Calculated properties

formula, space group, system, method, surface electron affinity (EA) [eV]
Ga4CdSb4S, R3m, "(11-20) face, slab thickness = 6.4 Å", HSE06, 4.26
Fe2Sr2OSe2F2, I4/mmm, "(103) face, outermost layer half a plane of FeO, subsurface Se, from the bulk band edges", HSE06, 2.28